DFT results

Task: estimate the RPA, on RPBE's structures result for TiMoAl₆(110) surface [Cmmm] (sites: 2).
Answer: RPA adsorption energy of CO -1.68 eV